Computed values

r2SCAN+D3(BJ)-ATM run on AgLiSn2Br6 (space group No. 146) finished: volume of the conventional unit cell (hexagonal axes, 30 atoms) = 913.9 Å³
r2SCANh run on TiW2O8 (space group No. 15) finished: cell volume = 536.8 Å³, number of formula units Z = 4, volume per atom = 12.20 Å³